First-principles data

formula, symmetry, system, method, result
Cu3TaTe4, P-43m, -, r2SCAN+rVV10, D_calc 7.12 g/cc; decomposition energy (negative if stable) -70 meV atom⁻¹; atomization energy per atom 4.14 eV/atom
Mg2Au4Sn, "C2/m, #12", "neutral Mg antisite on the Sn site (MgSn), 42-atom cell", r2SCAN, mean outward relaxation of the nearest neighbours around the defect -0.088 angstrom; displacement d_max of the most displaced host atom 0.305 angstrom